Calculated properties

With r2SCAN with HSE06 band edges, we obtain for the $\mathrm{Al_{Sn}}$ defect in Ba$_4$O$_{10}$Sn$_3$ (space group I4/mmm) (Wyck. 2a, frac. coords. 0 0 0) a (0/-) acceptor level above the valence band of 1.05 eV and a (0/-) acceptor level below the conduction band of 2.07 eV.
Calculations on the $\mathrm{K_{Ba}}$ defect in Ba$_2$GeO$_4$ (space group P2$_1$/c) (at (0.32, 0.66, 0.58) on a 4e lattice site) with HSE yield a (+/0) donor level above the valence band of 0.62 eV, a (+/0) donor level below the conduction band of 5.21 eV, a (0/-) acceptor level above the valence band of 0.88 eV and a (0/-) acceptor level below the conduction band of 4.94 eV.
With HSE, we obtain for the $\mathrm{Ba_{Zr}}$ defect in orthorhombic perovskite BaS$_3$Zr (remark: further charges may be stable) a (0/2-) transition level above the valence band of 1.38 eV and a (0/2-) transition level below the conduction band of 0.42 eV.
With DD-RSH-CAM, we obtain for Se vacancy in Cu2MgSiSe2S2 (space group Fmm2) a (2+/0) transition level above the valence band of 0.55 eV and a (2+/0) transition level below the conduction band of 2.45 eV.
With r2SCAN with HSE06 band edges, we obtain for O on S's site in hexagonal Ga2S3 (space group P61) (site 6a at 0.01 0.67 0.71) a (+/0) donor level above the valence band of 0.19 eV and a (+/0) donor level below the conduction band of 2.74 eV.
Calculations on the $\mathrm{S_{Cl}}$ defect in BaCl$_2$·H$_2$O (space group Pnma) (on the 4c site with fractional coordinates (0.38, 0.25, 0.83)) with r2SCAN with HSE06 band edges (remark: further charges may be stable) yield a (3+/+) transition level above the valence band of 0.68 eV, a (3+/+) transition level below the conduction band of 5.94 eV, a (+/0) donor level above the valence band of 2.16 eV, a (+/0) donor level below the conduction band of 4.46 eV, a (0/-) acceptor level above the valence band of 2.43 eV and a (0/-) acceptor level below the conduction band of 4.19 eV.
Calculations on the $\mathrm{N_{S}}$ defect in stannite CuGaS$_4$Zn$_2$ with HSE (remark: further charges may be stable) yield a (0/-) acceptor level above the valence band of 0.54 eV and a (0/-) acceptor level below the conduction band of 2.09 eV.
Calculations on the $\mathrm{Ga_{Ag}}$ defect in AgGaSe$_4$Si (space group I$\bar{4}$) with HSE (remark: further charges may be stable) yield a (2+/+) double donor level above the valence band of 1.36 eV, a (2+/+) double donor level below the conduction band of 1.28 eV, a (+/0) donor level above the valence band of 1.42 eV and a (+/0) donor level below the conduction band of 1.22 eV.
Calculations on the $\mathrm{Ca_{i}}$ defect in Ca$_3$O$_4$Sr (space group Pm$\bar{3}$m) with DD-RSH-CAM (remark: further charges may be stable) yield a (2+/+) double donor level above the valence band of 5.95 eV and a (2+/+) double donor level below the conduction band of 0.81 eV.
Calculations on the $\mathrm{Ge_{i}}$ defect in scheelite-type GeO$_4$Zr with r2SCAN with HSE06 band edges (remark: further charges may be stable) yield a (4+/2+) transition level above the valence band of 3.68 eV, a (4+/2+) transition level below the conduction band of 2.10 eV, a (2+/0) transition level above the valence band of 3.98 eV and a (2+/0) transition level below the conduction band of 1.80 eV.
With HSE, we obtain for C on As's site in InAl2As3 (space group Cc) (site 4a at 0.13 0.26 0.87) a (0/-) acceptor level above the valence band of 0.04 eV and a (0/-) acceptor level below the conduction band of 1.99 eV.
With HSE, we obtain for the $\mathrm{Cl_{S}}$ defect in wurtzite SZn (remark: further charges may be stable) a (+/-) transition level above the valence band of 3.36 eV and a (+/-) transition level below the conduction band of 0.08 eV.
Calculations on C on O's site in La2O2(SO4) (space group C2/c) (site 8f at 0.09 0.37 0.79) with HSE (remark: further charges may be stable) yield a (4+/2+) transition level above the valence band of 2.11 eV, a (4+/2+) transition level below the conduction band of 4.69 eV, a (2+/-) transition level above the valence band of 3.30 eV, a (2+/-) transition level below the conduction band of 3.49 eV, a (-/2-) double acceptor level above the valence band of 3.60 eV and a (-/2-) double acceptor level below the conduction band of 3.19 eV.
With r²SCAN, we obtain for the $\mathrm{S_{O}}$ defect in amorphous aluminum-oxygen (40 at.% Al and 60 at.% O) (average over sites) (remark: the same calculation in HSE06 failed its lab check; a learned potential made the glass) a (2+/+) double donor level above the valence band of 0.94 eV, a (+/0) donor level above the valence band of 0.57 eV, a (0/-) acceptor level above the valence band of 4.54 eV and a (2+/0) transition level above the valence band of 0.76 eV.
Calculations on the $\mathrm{Mn_{Ca}}$ defect in CaSe$_2$Sr (space group P4/nmm) with r2SCAN+rVV10 with HSE06 band edges yield a (+/0) donor level above the valence band of 0.31 eV and a (+/0) donor level below the conduction band of 2.69 eV.
With DD-RSH-CAM, we obtain for the $\mathrm{Sn_{Nb}}$ defect in B-Nb$_2$O$_5$ (space group C2/c) (remark: further charges may be stable) a (0/-) acceptor level above the valence band of 1.96 eV and a (0/-) acceptor level below the conduction band of 2.94 eV.
Calculations on the $\mathrm{Cu_{Al}}$ defect in amorphous aluminum-silicon-oxygen (25 at.% Al, 12.5 at.% Si and 62.5 at.% O) (average over sites) with r²SCAN (remark: the same calculation in HSE06 failed its lab check; a learned potential made the glass) yield a (+/0) donor level above the valence band of -0.16 eV, a (0/-) acceptor level above the valence band of 0.94 eV and a (-/2-) double acceptor level above the valence band of 3.32 eV.
With HSE, we obtain for the $\mathrm{Mg_{Al}}$ defect in Al$_2$BaO$_{14}$P$_4$ (space group P$\bar{1}$) (remark: further charges may be stable) a (0/-) acceptor level above the valence band of 0.74 eV and a (0/-) acceptor level below the conduction band of 6.74 eV.
Calculations on the $\mathrm{Sb_{Te}}$ defect in GeO$_6$Te$_2$ (space group P2$_1$/c) with DD-RSH-CAM yield a (3+/0) transition level above the valence band of 1.58 eV, a (3+/0) transition level below the conduction band of 5.24 eV, a (0/-) acceptor level above the valence band of 2.74 eV and a (0/-) acceptor level below the conduction band of 4.08 eV.
Calculations on the $\mathrm{O_{P}}$ defect in Ag$_2$Cd$_3$P$_{10}$ (space group R3m) (Wyckoff site 9b, x = 0.18, y = 0.82, z = 0.24) with HSE yield a (+/-) transition level above the valence band of 0.97 eV and a (+/-) transition level below the conduction band of 0.56 eV.
Calculations on the $\mathrm{V_{Sr}}$ defect in PSbSr$_2$Zn (space group P2$_1$/m) (at (0.19, 0.25, 0.4) on a 2e lattice site) with r2SCAN+rVV10 with HSE06 band edges (remark: further charges may be stable) yield a (0/2-) transition level above the valence band of 0.09 eV and a (0/2-) transition level below the conduction band of 0.91 eV.
With r2SCAN with HSE06 band edges, we obtain for the $\mathrm{Si_{Al}}$ defect in Al$_2$AsP (space group P$\bar{4}$m2) a (+/0) donor level above the valence band of 1.88 eV and a (+/0) donor level below the conduction band of 0.04 eV.
Calculations on the $\mathrm{V_{Bi}}$ defect in Bi$_2$O$_9$SrTa$_2$ (space group Aea2) with r2SCAN with HSE06 band edges (remark: By its imaginary polar vibration the perfect crystal would distort at 0 K, and these numbers are for the undistorted form) yield a (2+/+) double donor level above the valence band of 0.98 eV, a (2+/+) double donor level below the conduction band of 2.72 eV, a (+/3-) transition level above the valence band of 1.58 eV and a (+/3-) transition level below the conduction band of 2.12 eV.
With HSE, we obtain for the $\mathrm{Ga_{Ta}}$ defect in amorphous tantalum-oxygen (28.6 at.% Ta and 71.4 at.% O) (average over sites) (remark: this method failed its lab check; a learned potential made the glass) a (0/-) acceptor level above the valence band of 2.11 eV, a (0/-) acceptor level below the conduction band of 2.77 eV, a (-/2-) double acceptor level above the valence band of 1.16 eV, a (-/2-) double acceptor level below the conduction band of 3.72 eV, a (0/2-) transition level above the valence band of 1.64 eV and a (0/2-) transition level below the conduction band of 3.25 eV.